First-principles data

Within PBEsol with spin–orbit coupling, CaLaSn2 [Amm2] is found to have a superconducting gap of 0.018 meV, a London penetration depth of 94 nm, a coherence length of 2600 nm, a Sommerfeld coefficient with phonon enhancement of 9.6 mJ/(K² mol of formula units), a states of both spins at Fermi level of 0.74 per eV per atom and a plasma energy of 2.5 eV.
Within r2SCAN meta-GGA, NiCaGe [P4/nmm, #129] is found to have a superconducting gap of 0.17 meV, a gap spread of 74 %, a London penetration depth of 57 nm, a coherence length of 360 nm, a Sommerfeld coefficient with phonon enhancement of 7.7 mJ/(K² mol of formula units) and a states of both spins at Fermi level of 0.72 per eV per atom.
CaZnGe [P-6m2] was studied in r2SCAN meta-GGA, where its superconducting gap equals 0.15 meV, its gap spread equals 31 %, its London penetration depth equals 110 nm, its coherence length equals 340 nm, its Sommerfeld coefficient with phonon enhancement equals 3.4 mJ/(K² mol of formula units) and its states of both spins at Fermi level equals 0.32 per eV per atom.
Within r2SCAN meta-GGA, Nb₃MgS₆ [P6₃22, #182] is found to have a superconducting gap of 0.13 meV, a gap spread of 51 %, a London penetration depth of 98 nm, a coherence length of 390 nm, a Sommerfeld coefficient with phonon enhancement of 11 mJ/(K² mol of formula units) and a states of both spins at Fermi level of 0.34 per eV per atom.